We ran rigid-ion Morse (force field) on Ba2SnTiO6 (P4/mmm, no. 123) and found that its unit cell volume (10 atoms) is 134.4 Å³. When VSn (P6/mmm, no. 191) is calculated with vdW-DF3-opt2, the unit cell volume is 117.5 Å³, the number of atoms in the cell is 6 and the volume per atom is 19.58 Å³. When Sr2ZrRuO6 (Fm-3m, no. 225) is calculated with r²SCAN, the unit cell volume (40 atoms) is 524.0 Å³. When TaNb2WO8 (Cmm2, no. 35) is calculated with PBEsol, the unit cell volume is 276.4 Å³, the number of formula units Z is 2 and the volume per atom is 11.52 Å³. When HgZn2S2Te (P3m1) is calculated with PET-OMAD-S (machine-learned potential), the unit cell volume is 286.2 Å³, the number of formula units Z is 2 and the volume per atom is 23.85 Å³. We ran r²SCAN on Pb(SCN)2 (C2/c, no. 15) and found that its unit cell volume (28 atoms) is 531.2 Å³ and its volume per atom is 18.97 Å³. When Sr2FeBiO6 (I4/mmm, no. 139) is calculated with PBE+U, the unit cell volume is 277.4 Å³, the number of atoms in the cell is 20 and the volume per atom is 13.87 Å³. We ran LDA on CaPd2As2 (I4/mmm, no. 139) and found that its unit cell volume (10 atoms) is 179.9 Å³ and its volume per atom is 17.99 Å³. We ran SevenNet-l3i5 (machine-learned potential) on Na3O4F (I4/mmm) and found that its unit cell volume (Z = 2) is 198.5 Å³. We ran GFN1-xTB (tight binding) on PbSi7C8 (R3m, no. 160) and found that its unit cell volume (hexagonal axes, Z = 3) is 572.8 Å³. We ran PBEsol on CuAlS2 (P63/mmc, no. 194) and found that its unit cell volume (Z = 2) is 145.9 Å³. We ran r²SCAN on NdRh2Ge2 (I4/mmm, no. 139) and found that its unit cell volume is 180.8 Å³ and its number of atoms in the cell is 10. We ran r2SCAN+rVV10 on K4CuAgBi2 (C2/m, no. 12) and found that its unit cell volume (16 atoms) is 542.9 Å³. When Ba2WInO6 (Fm-3m) is calculated with PET-MAD-S 1.6 (machine-learned potential), the unit cell volume (40 atoms) is 562.2 Å³ and the volume per atom is 14.05 Å³. We ran r²SCAN on YHfSn (P4/nmm, no. 129) and found that its unit cell volume (6 atoms) is 155.0 Å³. We ran r2SCAN+rVV10 on LiSi2P3 (Cmc21, no. 36) and found that its unit cell volume is 455.0 Å³, its number of atoms in the cell is 24 and its volume per atom is 18.96 Å³.